KCN₇ [P2₁/c] | r²SCAN | total (electronic + ionic) dielectric constant 4.3